1. YSrSi4N7 in P63mc, hexagonal: r2SCAN electron DOS effective mass 0.48 m₀, N_c at room temperature 8.2e+18 cm⁻³, gap to the next-higher conduction band 0.18 eV, hole eff. mass 1.9 m₀, DOS effective mass m*_DOS (holes) 5.0 m₀, N_V (300 K) 2.8e+20 cm⁻³
2. ordered Ba1.5Ca0.5PaN3 in C2/m, monoclinic: r2SCAN electron DOS effective mass 0.55 m₀, N_c at room temperature 1e+19 cm⁻³, gap to the next-higher conduction band 0.83 eV, hole eff. mass 1.1 m₀, DOS effective mass m*_DOS (holes) 1.9 m₀, N_V (300 K) 6.8e+19 cm⁻³
3. ScUS3 in Cmcm: r2SCAN electron DOS effective mass 6.8 m₀, N_c at room temperature 4.4e+20 cm⁻³, ΔE to next CB (same spin) 0.00 eV, hole eff. mass 1.3 m₀, DOS effective mass m*_DOS (holes) 1.8 m₀, N_V (300 K) 6e+19 cm⁻³
4. C20H28MgNa2O26 in C2/m, monoclinic: r²SCAN+rVV10 electron DOS effective mass 7.0 m₀, N_c at room temperature 4.6e+20 cm⁻³, gap to the next-higher conduction band 0.34 eV, hole eff. mass 4.5 m₀, DOS effective mass m*_DOS (holes) 8.3 m₀, N_V (300 K) 6e+20 cm⁻³
5. C14H15NO in P-1, triclinic: r²SCAN+rVV10 electron DOS effective mass 5.7 m₀, N_c at room temperature 3.4e+20 cm⁻³, gap to the next-higher conduction band 0.03 eV, hole eff. mass 6.2 m₀, DOS effective mass m*_DOS (holes) 8.4 m₀, N_V (300 K) 6.1e+20 cm⁻³
6. Re2Cs2S5 in R-3c, rhombohedral: r²SCAN+rVV10 electron DOS effective mass 4.5 m₀, N_c at room temperature 2.4e+20 cm⁻³, gap to the next-higher conduction band 0.00 eV, DOS effective mass m*_DOS (holes) 18 m₀, N_V (300 K) 1.9e+21 cm⁻³, splitting of the top two valence bands 0.00 eV
7. Tl3Rb2Br5 in C2/m, monoclinic: r²SCAN+rVV10 electron DOS effective mass 1.9 m₀, N_c at room temperature 6.6e+19 cm⁻³, gap to the next-higher conduction band 0.30 eV, hole eff. mass 2.1 m₀, DOS effective mass m*_DOS (holes) 3.2 m₀, N_V (300 K) 1.4e+20 cm⁻³
8. Sr3Si4P6 in P21/m, monoclinic: r2SCAN electron DOS effective mass 1.2 m₀, N_c at room temperature 3.2e+19 cm⁻³, gap to the next-higher conduction band 0.21 eV, hole eff. mass 0.80 m₀, DOS effective mass m*_DOS (holes) 1.1 m₀, N_V (300 K) 2.8e+19 cm⁻³